DFT results

r2SCAN+rVV10 with HSE06 band edges run on cubic BaO(100)/rhombohedral NaErS2(10-14) heterostructure (remark: 4f levels left out) finished: valence offset (film less substrate) = -1.53 eV, conduction offset (film less substrate) = -1.44 eV